Calculated properties

Formula & Symmetry & Theory & Remark & Result \\
\hline
Ge2ZrTiO6 & P4mm & MACE-MPA-0 (machine-learned potential) & - & unit-cell volume (10 atoms) 135.8 Å³ \\
IrB$_{2}$ & Pmmn & HSE & - & volume of the unit cell (6 atoms) 56.35 Å³ \\
LiVO$_{2}$F$_{2}$ & I4$_{1}$md & r2SCAN+rVV10 & - & cell volume 248.9 Å³; number of atoms in the cell 24 \\
Ge$_{3}$Se$_{4}$ & C2/m & r2SCAN+rVV10 & - & cell volume V 316.5 Å³; number of atoms in the cell 14 \\
HfZrCO & R3m & MACE-MPA-0 (machine-learned potential) & - & unit cell volume (hexagonal axes) 149.6 Å³; number of formula units Z 3 \\
Ta$_{3}$S$_{4}$ & P$\bar{3}$m1 & r2SCAN+rVV10 & - & volume of the conventional unit cell 118.4 Å³; number of atoms in the cell 7; volume per atom 16.91 Å³ \\
CuSnO$_{2}$ & Imma & PET-OMat-S (machine-learned potential) & not the ground state & volume of the unit cell (16 atoms) 317.2 Å³ \\
MnFe$_{3}$Ge$_{8}$ & C222 & LDA & - & volume of the unit cell (24 atoms) 321.5 Å³; volume per atom 13.40 Å³ \\
L12 ErAl$_{3}$ & - & r²SCAN & - & unit cell volume (4 atoms) 74.44 Å³ \\
BaYSe$_{2}$F & P4/mmm & r²SCAN & - & unit cell volume (5 atoms) 135.8 Å³; volume per atom 27.17 Å³ \\
Ba$_{3}$CaNb$_{2}$O$_{9}$ & P$\bar{3}$m1 & r²SCAN & - & unit cell volume (Z = 1) 221.1 Å³; volume per atom 14.74 Å³ \\
CaFeReO$_{6}$ & Pc & PBE+U & - & conventional cell volume (18 atoms) 224.3 Å³; volume per atom 12.46 Å³ \\
TaRuRhCu & Pmmm & r²SCAN & - & cell volume (Z = 1) 55.99 Å³ \\
K$_{2}$Na$_{2}$SeTe & P4mm & r²SCAN & - & conventional cell volume 191.4 Å³; number of formula units Z 1 \\
Li$_{2}$SiO$_{3}$ & Cmc2$_{1}$ & r²SCAN & - & unit-cell volume (Z = 4) 232.8 Å³; volume per atom 9.701 Å³ \\
YLuTi$_{2}$O$_{7}$ & C2 & MACE-MPA-0 (machine-learned potential) & - & unit cell volume (22 atoms) 326.8 Å³; volume per atom 14.85 Å³ \\
KAgI$_{2}$ & P$\bar{3}$m1 & PBE+D4 & - & unit cell volume (Z = 1) 137.5 Å³ \\
LiAlW$_{2}$Si$_{3}$N$_{8}$ & Pmma & r²SCAN & - & conventional cell volume 629.4 Å³; number of formula units Z 4 \\
La8As3NS3 & R-3m & r2SCAN+rVV10 & - & volume of the conventional unit cell (hexagonal axes, Z = 3) 1260 Å³ \\
MgAg$_{3}$Au$_{2}$ & Cmmm & r²SCAN & - & unit cell volume 208.3 Å³; number of formula units Z 2 \\
MnP-type PdSi & Pnma & GGA-PBEsol & - & unit cell volume (8 atoms) 116.3 Å³ \\
Hf$_{4}$CN$_{3}$ & P4/mmm & r²SCAN & - & conventional cell volume (8 atoms) 94.54 Å³; volume per atom 11.82 Å³ \\
PtNi$_{3}$Si$_{2}$ & P$\bar{6}$m2 & WC & - & unit-cell volume (6 atoms) 71.46 Å³ \\
InGa4As5 & Imm2 & LDA & - & cell volume (20 atoms) 464.3 Å³ \\